DFT results

| Formula | Symmetry | Case | Functional | Result |
|---|---|---|---|---|
| Ga2(SeO3)3 | P63/m | - | r2SCAN meta-GGA | elastic stiffness constant C11 69.7 GPa; elastic stiffness constant C12 41.9 GPa; elastic stiffness constant C13 24.2 GPa; elastic stiffness constant C33 145 GPa; elastic stiffness constant C44 26.1 GPa |
| orthorhombic PtSc | Pnma | - | r2SCAN meta-GGA | Sc 3d contribution to N(E_F) in states per eV per Sc atom 0.69; Pt 5d contribution to N(E_F) in states per eV per Pt atom 0.10 |
| InAl2P3 | Cmc21 | (100) surface | r2SCAN meta-GGA | E_surf 0.8 J/m^2 |
| orthorhombic AlMoO4 | Cmmm | - | r²SCAN+U | phonon cut-off frequency ν_max 877 cm⁻¹; phonon band centre 428 cm⁻¹; Debye temperature θ_D from the average phonon frequency 822 K; largest gap in the phonon spectrum 0 cm⁻¹; ZPE 79.7 meV per atom; specific heat capacity at constant volume c_V (T = 298 K) 0.560 J g⁻¹ K⁻¹ |
| tetragonal ordered Na0.5Li0.5InTe2 | I-4 | - | HSE06 hybrid DFT | density ρ 4.438 g/cm³; ⟨d_NN⟩ 2.833 Å; lattice parameter a 6.794 Å; c-axis lattice parameter 12.48 Å; average distance from the In site to its 4 nearest neighbors 2.803 Å |
| AlCrGeO6 | P42nm | - | r²SCAN+U | μ_Cr 1.25 Bohr magnetons |
| orthorhombic AsRu5Ta2 | Pbam | (100) slab, 8.1 Å film | HSE06 hybrid DFT | D(E) averaged from about 0.2 eV below to about 0.2 eV above E_F 0.464 states/eV per atom |
| SrV3O8 | C2/m | - | G0W0@HSE06 | CBM spin splitting ΔE_CBM (G₀W₀/HSE06) 0.40 eV |